DFT results

* NaI [No. 225], after r2SCAN+rVV10 structural relaxation: r²SCAN+rVV10 with independent particles and HSE06's gap, at long wavelengths refractive index (RI) 1.85, Δn 0.000 [expt.: refractive index = 1.85 (298 K, Tl-activated)]